- tetragonal PtTi<sub>2</sub>Zn (#139): r²SCAN convex hull distance ΔE<sub>hull</sub> 64 meV atom⁻¹, E<sub>coh</sub> 4.74 eV atom⁻¹, electronic density of states at the Fermi level N(E<sub>F</sub>) 0.71 per eV per atom, bare Sommerfeld coefficient 6.72 mJ/(mol K²), volumetric mass density 9.62 g/cm³, formation enthalpy with spin-orbit coupling -0.610 eV atom⁻¹
- hexagonal La<sub>2</sub>RhSi<sub>3</sub> (#191): r²SCAN convex hull distance ΔE<sub>hull</sub> 0.0 meV atom⁻¹, E<sub>coh</sub> 5.54 eV atom⁻¹, electronic density of states at the Fermi level N(E<sub>F</sub>) 0.35 per eV per atom, bare Sommerfeld coefficient 4.92 mJ/(mol K²), volumetric mass density 5.93 g/cm³
- orthorhombic PdSb<sub>7</sub>Zr<sub>3</sub> (#62): r²SCAN convex hull distance ΔE<sub>hull</sub> 2 meV atom⁻¹, E<sub>coh</sub> 4.15 eV atom⁻¹, electronic density of states at the Fermi level N(E<sub>F</sub>) 0.28 per eV per atom, bare Sommerfeld coefficient 7.3 mJ/(mol K²), volumetric mass density 7.92 g/cm³, formation enthalpy with spin-orbit coupling -0.605 eV atom⁻¹
- TiSbTe4 (C2/m): r2SCAN+rVV10 convex hull distance ΔE<sub>hull</sub> 50 meV atom⁻¹, E<sub>coh</sub> 3.37 eV atom⁻¹, electronic density of states at the Fermi level N(E<sub>F</sub>) 0.52 per eV per atom, bare Sommerfeld coefficient 7.38 mJ/(mol K²), volumetric mass density 6.25 g/cm³, formation enthalpy with spin-orbit coupling -0.420 eV atom⁻¹
- La8RhIn2 (C2/m): r²SCAN convex hull distance ΔE<sub>hull</sub> 26 meV atom⁻¹, E<sub>coh</sub> 4.22 eV atom⁻¹, electronic density of states at the Fermi level N(E<sub>F</sub>) 0.98 per eV per atom, bare Sommerfeld coefficient 25.5 mJ/(mol K²), volumetric mass density 6.88 g/cm³
- Y2AlGe (Amm2): r²SCAN convex hull distance ΔE<sub>hull</sub> 19 meV atom⁻¹, E<sub>coh</sub> 4.73 eV atom⁻¹, electronic density of states at the Fermi level N(E<sub>F</sub>) 0.34 per eV per atom, bare Sommerfeld coefficient 3.16 mJ/(mol K²), volumetric mass density 4.84 g/cm³
- tetragonal AgFeSn<sub>4</sub> (#140): r²SCAN convex hull distance ΔE<sub>hull</sub> 176 meV atom⁻¹, E<sub>coh</sub> 3.25 eV atom⁻¹, electronic density of states at the Fermi level N(E<sub>F</sub>) 0.30 per eV per atom, bare Sommerfeld coefficient 4.20 mJ/(mol K²), volumetric mass density 8.15 g/cm³, formation enthalpy with spin-orbit coupling 0.180 eV atom⁻¹
- Y2Rh3PdGe4 (P-4m2): r²SCAN convex hull distance ΔE<sub>hull</sub> 52 meV atom⁻¹, E<sub>coh</sub> 5.29 eV atom⁻¹, electronic density of states at the Fermi level N(E<sub>F</sub>) 0.47 per eV per atom, bare Sommerfeld coefficient 11.2 mJ/(mol K²), volumetric mass density 8.30 g/cm³
- rhombohedral F<sub>12</sub>PbRb<sub>2</sub>Rh<sub>3</sub> (#166): r²SCAN convex hull distance ΔE<sub>hull</sub> 54 meV atom⁻¹, E<sub>coh</sub> 3.90 eV atom⁻¹, electronic density of states at the Fermi level N(E<sub>F</sub>) 0.25 per eV per atom, bare Sommerfeld coefficient 10.4 mJ/(mol K²), volumetric mass density 5.21 g/cm³, formation enthalpy with spin-orbit coupling -2.148 eV atom⁻¹
- tetragonal In<sub>5</sub>Sc<sub>4</sub> (#139): r²SCAN convex hull distance ΔE<sub>hull</sub> 118 meV atom⁻¹, E<sub>coh</sub> 3.53 eV atom⁻¹, electronic density of states at the Fermi level N(E<sub>F</sub>) 0.69 per eV per atom, bare Sommerfeld coefficient 14.67 mJ/(mol K²), volumetric mass density 6.05 g/cm³
- tetragonal Ag<sub>3</sub>F<sub>8</sub>Np (#139): r²SCAN convex hull distance ΔE<sub>hull</sub> 0.0 meV atom⁻¹, E<sub>coh</sub> 4.07 eV atom⁻¹, electronic density of states at the Fermi level N(E<sub>F</sub>) 0.60 per eV per atom, bare Sommerfeld coefficient 17.0 mJ/(mol K²), volumetric mass density 6.81 g/cm³, formation enthalpy with spin-orbit coupling -2.409 eV atom⁻¹
- Ti3Au4In (P4/mmm): r²SCAN convex hull distance ΔE<sub>hull</sub> 62 meV atom⁻¹, E<sub>coh</sub> 4.15 eV atom⁻¹, electronic density of states at the Fermi level N(E<sub>F</sub>) 0.64 per eV per atom, bare Sommerfeld coefficient 12.00 mJ/(mol K²), volumetric mass density 12.32 g/cm³, formation enthalpy with spin-orbit coupling -0.412 eV atom⁻¹
- orthorhombic Mg<sub>8</sub>PdSn<sub>2</sub> (#71): r²SCAN convex hull distance ΔE<sub>hull</sub> 70 meV atom⁻¹, E<sub>coh</sub> 2.44 eV atom⁻¹, electronic density of states at the Fermi level N(E<sub>F</sub>) 0.29 per eV per atom, bare Sommerfeld coefficient 7.6 mJ/(mol K²), volumetric mass density 3.77 g/cm³, formation enthalpy with spin-orbit coupling -0.228 eV atom⁻¹
- monoclinic Pt<sub>5</sub>Si (#12): r²SCAN convex hull distance ΔE<sub>hull</sub> 123 meV atom⁻¹, E<sub>coh</sub> 5.79 eV atom⁻¹, electronic density of states at the Fermi level N(E<sub>F</sub>) 0.68 per eV per atom, bare Sommerfeld coefficient 9.66 mJ/(mol K²), volumetric mass density 18.3 g/cm³, formation enthalpy with spin-orbit coupling -0.252 eV atom⁻¹
- PdPtAgSn (F-43m): r²SCAN convex hull distance ΔE<sub>hull</sub> 62 meV atom⁻¹, E<sub>coh</sub> 4.31 eV atom⁻¹, electronic density of states at the Fermi level N(E<sub>F</sub>) 0.37 per eV per atom, bare Sommerfeld coefficient 3.48 mJ/(mol K²), volumetric mass density 13.04 g/cm³, formation enthalpy with spin-orbit coupling -0.305 eV atom⁻¹
- Sr3Pd2Ge3 (Cmcm): r²SCAN convex hull distance ΔE<sub>hull</sub> 101 meV atom⁻¹, E<sub>coh</sub> 3.83 eV atom⁻¹, electronic density of states at the Fermi level N(E<sub>F</sub>) 0.70 per eV per atom, bare Sommerfeld coefficient 13.20 mJ/(mol K²), volumetric mass density 5.92 g/cm³
- Mg6PdZn5 (P2/m): r²SCAN convex hull distance ΔE<sub>hull</sub> 52 meV atom⁻¹, E<sub>coh</sub> 2.01 eV atom⁻¹, electronic density of states at the Fermi level N(E<sub>F</sub>) 0.28 per eV per atom, bare Sommerfeld coefficient 7.9 mJ/(mol K²), volumetric mass density 4.72 g/cm³
- orthorhombic Ca<sub>3</sub>Ga<sub>2</sub>Zn<sub>3</sub> (#63): r²SCAN convex hull distance ΔE<sub>hull</sub> 25 meV atom⁻¹, E<sub>coh</sub> 2.46 eV atom⁻¹, electronic density of states at the Fermi level N(E<sub>F</sub>) 0.51 per eV per atom, bare Sommerfeld coefficient 9.60 mJ/(mol K²), volumetric mass density 4.28 g/cm³
- Sr4AuSn (C2/c): r²SCAN convex hull distance ΔE<sub>hull</sub> 92 meV atom⁻¹, E<sub>coh</sub> 2.89 eV atom⁻¹, electronic density of states at the Fermi level N(E<sub>F</sub>) 0.70 per eV per atom, bare Sommerfeld coefficient 9.84 mJ/(mol K²), volumetric mass density 4.67 g/cm³, formation enthalpy with spin-orbit coupling -0.587 eV atom⁻¹
- tetragonal Ge<sub>3</sub>Hf<sub>4</sub>Mo (#140): r²SCAN convex hull distance ΔE<sub>hull</sub> 56 meV atom⁻¹, E<sub>coh</sub> 5.98 eV atom⁻¹, electronic density of states at the Fermi level N(E<sub>F</sub>) 0.34 per eV per atom, bare Sommerfeld coefficient 6.48 mJ/(mol K²), volumetric mass density 11.93 g/cm³, formation enthalpy with spin-orbit coupling -0.644 eV atom⁻¹
- Hf4Cu2Zn5 (P2/m): r²SCAN convex hull distance ΔE<sub>hull</sub> 121 meV atom⁻¹, E<sub>coh</sub> 3.83 eV atom⁻¹, electronic density of states at the Fermi level N(E<sub>F</sub>) 0.64 per eV per atom, bare Sommerfeld coefficient 16.6 mJ/(mol K²), volumetric mass density 10.49 g/cm³, formation enthalpy with spin-orbit coupling -0.143 eV atom⁻¹
- tetragonal AsBiCa<sub>4</sub>N (#107): r2SCAN+rVV10 convex hull distance ΔE<sub>hull</sub> 96 meV atom⁻¹, E<sub>coh</sub> 3.92 eV atom⁻¹, electronic density of states at the Fermi level N(E<sub>F</sub>) 0.41 per eV per atom, bare Sommerfeld coefficient 6.65 mJ/(mol K²), volumetric mass density 4.38 g/cm³, formation enthalpy with spin-orbit coupling -1.181 eV atom⁻¹
- orthorhombic BCoPt (#43): r²SCAN convex hull distance ΔE<sub>hull</sub> 111 meV atom⁻¹, E<sub>coh</sub> 5.68 eV atom⁻¹, electronic density of states at the Fermi level N(E<sub>F</sub>) 0.51 per eV per atom, bare Sommerfeld coefficient 3.63 mJ/(mol K²), volumetric mass density 13.36 g/cm³, formation enthalpy with spin-orbit coupling -0.131 eV atom⁻¹
- tetragonal Ti<sub>4</sub>ZnZr (#123): r²SCAN convex hull distance ΔE<sub>hull</sub> 68 meV atom⁻¹, E<sub>coh</sub> 4.36 eV atom⁻¹, electronic density of states at the Fermi level N(E<sub>F</sub>) 1.09 per eV per atom, bare Sommerfeld coefficient 15.48 mJ/(mol K²), volumetric mass density 5.44 g/cm³